Simulation summary

We ran DFT-r2SCAN on Ti3VIr2 [Pmmm] and found that its total magnetic moment is 0.00 μB per formula unit.